First-principles data

tetragonal Na2SrTiO4 [I-42m]; r2SCANh; unit cell volume: 223.7 Å³; number of atoms in the cell: 16
tetragonal Sr2NiRh3As4 [P-4m2]; r²SCAN; unit-cell volume (10 atoms): 185.9 Å³
Hg2PbGeP4 [I-4]; r²SCAN; cell volume (16 atoms): 394.4 Å³; volume per atom: 24.65 Å³
rhombohedral Au2PSe [R-3m]; vdW-DF3-opt2; volume of the conventional unit cell (hexagonal axes): 225.3 Å³; number of atoms in the cell: 12; volume per atom: 18.77 Å³
Mg2CrReO6 [R3]; r2SCAN+rVV10; unit-cell volume (hexagonal axes, 30 atoms): 304.2 Å³
tetragonal LiCoAs [P4/nmm]; PBE; unit-cell volume (Z = 2): 85.80 Å³
monoclinic LaYTa2O8 [P2]; MACE-MPA-0+D3(BJ) (machine-learned potential); unit cell volume (12 atoms): 157.8 Å³
orthorhombic PtPd [Pmmn]; LDA; conventional cell volume (Z = 2): 57.46 Å³
orthorhombic In4PNSb2 [Pmm2]; PBEsol; volume of the conventional unit cell (8 atoms): 211.8 Å³
hexagonal potassium iodate [P63]; PBEsol; conventional cell volume (10 atoms): 244.5 Å³
calcite-type sodium nitrate; r²SCAN; unit cell volume (hexagonal axes): 361.0 Å³; number of atoms in the cell: 30
rhombohedral silicon ditelluride [R-3m]; r2SCAN+D4; cell volume (hexagonal axes): 256.4 Å³; number of formula units Z: 3; volume per atom: 28.49 Å³